Calculated properties

monoclinic SnF4 (space group C2/c, no. 15) / rVV10 / cell volume V (20 atoms): 233.3 Å³
tetragonal CaBe3O4 (space group I-42m, no. 121) / PET-OMat-S (machine-learned potential) / conventional cell volume: 143.6 Å³ / number of atoms in the cell: 16 / volume per atom: 8.978 Å³
tetragonal Al4CuPt5 (space group P4/mmm, no. 123) / r²SCAN / cell volume V (Z = 1): 141.8 Å³ / volume per atom: 14.18 Å³
tetragonal CuSrTe2 (space group P4/nmm, no. 129) / r²SCAN / cell volume (Z = 2): 236.9 Å³ / volume per atom: 29.61 Å³
cubic TlIrRuHf (space group F-43m, no. 216) / r2SCAN+rVV10 / volume of the unit cell (16 atoms): 271.0 Å³
trigonal Ta2MnMgSe6 (space group P3, no. 143) / r2SCAN+rVV10 / volume of the conventional unit cell (Z = 6): 1306 Å³
orthorhombic Cu2SiP2Cl2 (space group Fmm2, no. 42) / PBE+D3(BJ) / unit cell volume (Z = 4): 586.4 Å³ / volume per atom: 20.94 Å³
CuPt-ordered Ga0.5Al0.5As / PBEsol+D3 / conventional cell volume (hexagonal axes, 12 atoms): 274.4 Å³ / volume per atom: 22.87 Å³
AgBi2S3F (space group P21/m) / PET-MAD-S 1.6 (machine-learned potential) / conventional cell volume: 307.5 Å³ / number of atoms in the cell: 14
orthorhombic Fe3O2F5 (space group C222_1, no. 20) / r2SCAN+U / volume of the unit cell: 448.8 Å³ / number of atoms in the cell: 40 / volume per atom: 11.22 Å³
fluorite CdF2 (space group Fm-3m, no. 225) / GGA-PBEsol / volume of the unit cell: 158.0 Å³ / number of atoms in the cell: 12 / volume per atom: 13.17 Å³
cubic ZnAgRhY (space group F-43m, no. 216) / OFR2 / cell volume: 281.9 Å³ / number of formula units Z: 4
CaSn2Sb2 (space group P-3m1) / TPSS / cell volume V: 161.2 Å³ / number of atoms in the cell: 5
trigonal Al6ScInN8 (space group P3m1, no. 156) / r²SCAN / conventional cell volume (16 atoms): 183.9 Å³
tetragonal MgBaAsBr (space group P4/nmm, no. 129) / PET-MAD-S 1.6 (machine-learned potential) / cell volume: 237.4 Å³ / number of atoms in the cell: 8
double perovskite Ba2NaO6I / WC / conventional cell volume: 584.7 Å³ / number of atoms in the cell: 40 / volume per atom: 14.62 Å³
ZrMoAl6 (space group P4/mmm) / MACE-MPA-0 (machine-learned potential) / volume of the unit cell: 127.0 Å³ / number of formula units Z: 1
orthorhombic Ni2Co2MgY (space group Imm2, no. 44) / r²SCAN / cell volume V (Z = 2): 171.8 Å³ / volume per atom: 14.32 Å³
hexagonal SnSc4C2Sb (space group P-6m2, no. 187) / HSE12s / unit cell volume (Z = 1): 144.1 Å³
trigonal ZnAu6La2 (space group P-3m1, no. 164) / HISS / unit cell volume: 196.1 Å³ / number of atoms in the cell: 9
trigonal In3Ag2 (space group P-3m1, no. 164) / r²SCAN / unit cell volume (5 atoms): 114.6 Å³
orthorhombic PdPtGeSi (space group Pmn2_1, no. 31) / PET-MAD-S 1.6 (machine-learned potential) / unit cell volume (8 atoms): 124.6 Å³
tetragonal PtCoMnMg (space group P-42m, no. 111) / r²SCAN / volume of the conventional unit cell (16 atoms): 226.3 Å³
monoclinic Mo2WSn2S10 (space group Cm, no. 8) / r2SCAN+D3(BJ) / unit-cell volume: 601.3 Å³ / number of formula units Z: 2
orthorhombic Cu2Pt3Pd3 (space group Immm, no. 71) / OFR2 / cell volume V (Z = 2): 224.1 Å³
IrPtCuGa (space group F-43m) / PET-OMAD-S (machine-learned potential) / unit-cell volume: 214.4 Å³ / number of atoms in the cell: 16
trigonal PbSr5S6 (space group P-31m, no. 162) / DFT-LDA / volume of the conventional unit cell (12 atoms): 315.3 Å³
trigonal Al2CuNi3 (space group P-3m1, no. 164) / GGA-PBE / unit cell volume: 70.92 Å³ / number of atoms in the cell: 6 / volume per atom: 11.82 Å³
hexagonal InIrEr (space group P-62m, no. 189) / r²SCAN / cell volume V (Z = 3): 186.8 Å³
cubic HgAgF3 (space group Pm-3m, no. 221) / GGA-PBEsol / cell volume: 88.45 Å³ / number of formula units Z: 1
monoclinic Ti2GeO6 (space group C2, no. 5) / MACE-MPA-0 (machine-learned potential) / cell volume V (Z = 2): 327.2 Å³
monoclinic Mo5V2 (space group C2/m, no. 12) / GGA-PBEsol / cell volume V (Z = 2): 204.5 Å³ / volume per atom: 14.61 Å³